Hf2Se (P-3m1) by HSE06 with spin-orbit coupling -> HSE06 band gap including spin–orbit coupling 0.00 eV, signed inversion gap at the HSE06 level (positive if normal, negative if inverted) -1.54 eV, HSE06 topological band gap 0.00 eV
barium plutonium sulfide (BaPuS3) (Pnma) by HSE -> computed Eg^dir 1.63 eV